Task: estimate the DFT-PBEsol result for RuTa in Pnma.
Answer: calculated band gap 0.00 eV

Task: estimate the DFT-HSE06 result for CoCuMg₁₄O₁₆ in Pmmm.
Answer: calculated band gap 2.98 eV